LuAlO$_3$ in Pnma by HSE06 -> volume of the unit cell 198.6 Å³, number of atoms in the cell 20
Rb4MoSe4 in P-43m by PET-OMat-S (machine-learned potential) -> volume of the unit cell (9 atoms) 345.1 Å³
MgPd$_5$Pt$_2$ in Pbam by r²SCAN -> volume of the unit cell 241.0 Å³, number of formula units Z 2, volume per atom 15.06 Å³
H2MnFeO4 in Pmc21 by SevenNet-0 (machine-learned potential) -> volume of the unit cell (16 atoms) 141.6 Å³
CuAu-ordered AgInSe2 in P-4m2 by PBEsol -> volume of the unit cell (4 atoms) 109.1 Å³
Cr$_2$AsPS$_8$ in Cm by rVV10 -> volume of the unit cell (24 atoms) 502.7 Å³
Mg$_2$Fe$_2$Se$_5$ in C2/m by r2SCAN+rVV10 -> volume of the unit cell (Z = 2) 416.9 Å³, volume per atom 23.16 Å³
hexagonal Y$_2$O$_3$ in P$\bar{3}$m1 by r²SCAN -> volume of the unit cell (5 atoms) 67.75 Å³
Bi$_4$Te$_3$O$_4$ in Amm2 by PBEsol -> volume of the unit cell 476.4 Å³, number of atoms in the cell 22, volume per atom 21.66 Å³
Au in Im$\bar{3}$m by PBE -> volume of the unit cell (2 atoms) 36.02 Å³
Co$_5$Pd$_3$ in Pmm2 by PET-OMat-S (machine-learned potential) -> volume of the unit cell 101.7 Å³, number of formula units Z 1
ZrRhSb in F$\bar{4}$3m by PBEsol -> volume of the unit cell 244.2 Å³, number of atoms in the cell 12, volume per atom 20.35 Å³
Na$_2$Co$_3$P$_2$Cl$_2$ in C2/c by PET-OMat-S (machine-learned potential) -> volume of the unit cell 691.4 Å³, number of formula units Z 4
PbCdSn$_2$Te$_4$ in P2/m by LDA -> volume of the unit cell 239.9 Å³, number of atoms in the cell 8, volume per atom 29.98 Å³
RbNaTe in P4/nmm by r2SCAN+rVV10 -> volume of the unit cell (6 atoms) 219.7 Å³
WPd in P4/nmm by HSE06 -> volume of the unit cell 61.51 Å³, number of formula units Z 2
HfCoRu$_2$Al$_2$ in P$\bar{3}$m1 by r²SCAN -> volume of the unit cell 83.88 Å³, number of atoms in the cell 6, volume per atom 13.98 Å³
Cu$_2$In$_2$SiS$_6$ in Cc by HSE06 -> volume of the unit cell (Z = 4) 933.2 Å³
Ca$_3$InN in Pm$\bar{3}$m by rev-vdW-DF2 -> volume of the unit cell 118.0 Å³, number of formula units Z 1
MoMn$_3$Ni$_{12}$ in Im$\bar{3}$m by r²SCAN -> volume of the unit cell (Z = 2) 361.6 Å³, volume per atom 11.30 Å³
ordered In$_{0.5}$Al$_{0.5}$S in I4/mcm by rev-vdW-DF2 -> volume of the unit cell (16 atoms) 365.9 Å³
strontium hexaferrite (SrFe$_{12}$O$_{19}$) by r2SCAN+U -> volume of the unit cell (Z = 2) 695.0 Å³
Hf$_3$N$_4$ in R$\bar{3}$m by PET-OMAD-S (machine-learned potential) -> volume of the unit cell (hexagonal axes, 21 atoms) 246.8 Å³, volume per atom 11.75 Å³
NaNbO$_2$ in P6$_3$/mmc by r²SCAN -> volume of the unit cell 87.04 Å³, number of formula units Z 2